Calculated properties

## orthorhombic LaNF₂ (space group Immm)
r2SCANh, of the electrons alone, at long wavelengths results
n_max − n_min: 0.270
index of refraction: 1.539

## triclinic Ti₂HgO₅ (space group P1̄)
r2SCANh, of the electrons alone, at long wavelengths results
n_max − n_min: 0.215
index of refraction: 2.247

## tetragonal Sn₂TiO₄ (space group P4₂/mbc)
r2SCANh, of the electrons alone, at long wavelengths results
n_max − n_min: 0.071
index of refraction: 2.458